SrMgGe$_{3}$ (space group Cmcm) by DFT-r2SCAN => E$_{hull}$ 95 meV per atom, atomization energy per atom 3.38 eV atom⁻¹, Fermi-level density of states 0.29 per eV per atom, unrenormalised electronic heat capacity coefficient 3.35 mJ/(mol K²), ρ 4.67 g cm⁻³